Computed values

tetragonal Al2Ni3ZnHf2 (P-4m2) | r2SCAN | ρ(300 K): 45.9 μΩ·cm